DFT results

crystal  symmetry  case  expt.  method  calculated E_g [eV]
C6H2Br4  P21/c  in the unit cell of C6H2Cl4  -  DD-RSH-CAM  5.25
Ag2AuCu3Zn8  Pm  -  -  WC  0.00
ordered Hf0.6Ti0.4Se2  C2/m  2D sheet, 1 monolayer  -  HSE06+D3  0.73
Bi3GeZr5  P63/mcm  -  -  r2SCAN meta-GGA  0.00
Cs2TlMnCl6  Fm-3m  -  -  HSE06 hybrid DFT  0.00
PoSZr  Pnma  -  -  HISS  0.00
Mg2O3Zn  Cmc21  -  -  HSE06 hybrid DFT  4.30
BiZr  P213  -  -  vdW-DF-cx  0.00
MgPb2Se4Sn  Pm  -  -  PBE0  2.14
AgKMgTe2  I-4m2  -  -  r²SCAN0  3.22
In2SnTe2  C2/m  -  -  HSE06 hybrid DFT  0.00
Bi3RhSe8Y12  C2/m  -  -  r2SCAN meta-GGA  0.00
BiIO4  Pca21  based on the r²SCAN-rVV10 crystal structure  optical gap = 3.13 eV (orthorhombic, powder, 298 K, indirect, UV-vis diffuse reflectance)  G₀W₀@PBE  3.70
AuLiO2Te2Y2  P-4m2  -  -  GW (G₀W₀@HSE06)  1.66
Br6CeRb3  P21/c  -  -  HSE06 hybrid DFT  4.85
ordered CrTeBr0.5I0.5  Pmm2  2D sheet, 1 monolayer  -  r²SCAN+rVV10  0.00
ordered In0.5Ga0.5As0.5Sb0.5  P3m1  -  -  r²SCAN+SOC  0.00
Y4CoCu3  Pmm2  -  -  r2SCAN meta-GGA  0.00
At3CsRb2  P-3m1  -  -  HSE06 hybrid DFT  4.00
Ca3Ga3GePd2  P-62m  -  -  r2SCAN meta-GGA  0.00
Sc5AsSe5  C2/m  (100) surface, 17.1 Å film  -  HSE06 hybrid DFT  0.00
SnCd3Se4  I4/mmm  -  -  WC  0.00
AlAs6Ga3In2  P1  in the unit cell of In2AlGa3P6  -  r²SCAN+D3(BJ)  1.55
C8H16HgMnN12S8  I-4  -  -  HSE06 hybrid DFT  3.88